Bi₂YbO₄I (No. 123); r²SCAN; energy above hull: 0.0 meV/atom; cohesive energy: 4.35 eV/atom; density: 8.90 g/cm³; formation energy with spin-orbit coupling: -1.855 eV/atom
Na6PtAs2 (R-3m); r²SCAN; energy above hull: 18 meV/atom; cohesive energy: 2.51 eV/atom; density: 3.95 g/cm³; formation energy with spin-orbit coupling: -0.515 eV/atom